VOF3 (Pnc2) by PBE+D3(BJ) -> unit cell volume (20 atoms) 276.1 Å³, volume per atom 13.81 Å³
cubic B<sub>6</sub>Y (Pm-3m, No. 221) by r2SCAN meta-GGA -> cell volume V 68.53 Å³, number of atoms in the cell 7
tetragonal CuGe<sub>4</sub>Se<sub>3</sub>Te<sub>2</sub> (I4mm, No. 107) by r2SCAN meta-GGA -> conventional cell volume (20 atoms) 464.6 Å³, volume per atom 23.23 Å³
stannite Cu2CdSnS4 (I-42m) by BLYP -> unit cell volume (Z = 2) 379.0 Å³
trigonal AuIn<sub>2</sub>Pd (P-3m1, No. 164) by r2SCAN meta-GGA -> conventional cell volume 85.12 Å³, number of atoms in the cell 4
tetragonal GeO<sub>2</sub> (P4<sub>1</sub>2<sub>1</sub>2, No. 92) by DFT-LDA -> unit cell volume 165.5 Å³, number of formula units Z 4
corundum (Al<sub>2</sub>O<sub>3</sub>) by r2SCAN meta-GGA -> unit cell volume (hexagonal axes, Z = 6) 254.4 Å³
monoclinic CaO<sub>4</sub>Sr (C2, No. 5) by PET-OMat-S (machine-learned potential) -> volume of the conventional unit cell 172.4 Å³, number of formula units Z 2
orthorhombic NbSc<sub>6</sub>Zr (Pmm2, No. 25) by r2SCAN meta-GGA -> volume of the unit cell 185.7 Å³, number of formula units Z 1
tetragonal PtRh<sub>2</sub>Sc (P4/mmm, No. 123) by DFT-LDA -> cell volume V (Z = 1) 57.99 Å³
monoclinic GeRh (P2<sub>1</sub>/c, No. 14) by r2SCAN meta-GGA -> unit-cell volume (8 atoms) 116.6 Å³, volume per atom 14.58 Å³
cubic P<sub>2</sub>Zn<sub>3</sub> (Pn-3m, No. 224) by GGA-PBEsol -> conventional cell volume (Z = 2) 177.5 Å³
cubic B<sub>3</sub>Mg<sub>3</sub>Pt<sub>4</sub> (I-43d, No. 220) by r2SCAN meta-GGA -> unit cell volume 515.2 Å³, number of formula units Z 4
tetragonal Ag<sub>7</sub>Ni<sub>2</sub> (I4/mmm, No. 139) by PET-OMat-S (machine-learned potential) -> volume of the unit cell 290.2 Å³, number of atoms in the cell 18
orthorhombic NSc<sub>2</sub>Zr (Immm, No. 71) by PET-OMAD-S (machine-learned potential) -> unit cell volume 140.8 Å³, number of atoms in the cell 8
hexagonal FeLu<sub>6</sub>Sb<sub>2</sub> (P-62m, No. 189) by GGA-PBE -> unit cell volume 226.0 Å³, number of atoms in the cell 9, volume per atom 25.11 Å³
monoclinic CaO<sub>5</sub>SiSn (C2/c, No. 15) by rev-vdW-DF2 -> unit-cell volume 395.8 Å³, number of formula units Z 4, volume per atom 12.37 Å³
hexagonal BeGeTi (P6<sub>3</sub>/mmc, No. 194) by GGA-PBEsol -> unit-cell volume (Z = 2) 78.06 Å³, volume per atom 13.01 Å³
tetragonal GeLa<sub>4</sub>O<sub>4</sub>Pb<sub>3</sub> (I4mm, No. 107) by r2SCAN meta-GGA -> conventional cell volume (24 atoms) 564.7 Å³
monoclinic HgMgSSe<sub>2</sub>Zn (Cc, No. 9) by PET-OMat-S+D3(BJ) (machine-learned potential) -> unit cell volume (Z = 4) 589.8 Å³, volume per atom 24.57 Å³
rhombohedral AuNb<sub>4</sub>Te<sub>8</sub> (R-3m, No. 166) by r2SCAN+rVV10 -> unit cell volume (hexagonal axes, Z = 3) 1077 Å³
Co3In2Te2 (R-3m) by PET-OMat-S (machine-learned potential) -> volume of the unit cell (hexagonal axes, 21 atoms) 402.8 Å³
Cr2PaMoO8 (C2) by r2SCAN+U -> unit-cell volume 258.7 Å³, number of atoms in the cell 24
tetragonal FeLa<sub>2</sub>O<sub>6</sub>Sc (P4/mmm, No. 123) by GGA-PBEsol -> unit cell volume 119.7 Å³, number of formula units Z 1, volume per atom 11.97 Å³
cubic LaPb<sub>3</sub> (Pm-3m, No. 221) by rev-vdW-DF2 -> volume of the unit cell (Z = 1) 125.6 Å³
monoclinic K<sub>3</sub>Lu<sub>2</sub>Te<sub>6</sub>Y (C2/m, No. 12) by HSE06 hybrid DFT -> unit cell volume 841.0 Å³, number of formula units Z 2
hexagonal GePd<sub>2</sub> (P-62m, No. 189) by SCAN -> unit cell volume (Z = 3) 133.3 Å³, volume per atom 14.81 Å³
hexagonal Ni<sub>2</sub>TeY<sub>2</sub> (P-6m2, No. 187) by r2SCAN+rVV10 -> unit cell volume (Z = 1) 109.7 Å³, volume per atom 21.95 Å³
Li2Mo3Se4 (P1) by r2SCAN meta-GGA -> cell volume (Z = 2) 337.7 Å³, volume per atom 18.76 Å³
Ba2ZrS2Se2 (I4/mmm) by GGA-PBEsol -> cell volume V (Z = 2) 394.8 Å³, volume per atom 28.20 Å³
D022 TiAl3 (I4/mmm) by GGA-PBE -> unit cell volume (Z = 2) 127.4 Å³
Cu₃BO₃ (R32, No. 155) by r2SCAN meta-GGA -> unit cell volume (hexagonal axes) 214.8 Å³, number of formula units Z 3